| Formula | Space group | System | Functional | Result |
|---|---|---|---|---|
| InGeTe2 | R-3m | +3% biaxial strain in the (0001) plane, other dimensions held | DFT-r2SCAN | min. optical phonon freq. at Γ (imag. as negative) -45.98 cm^-1 |
| LiClF₂ | R3̄m | - | DFT-r2SCAN | min. optical phonon freq. at Γ (imag. as negative) 128.8 cm^-1; relative permittivity ε_r (electronic contribution, averaged over directions) 2.564; static refractive index n(0) averaged over directions 1.601; linear birefringence (e-ray index minus o-ray index) 0.420 |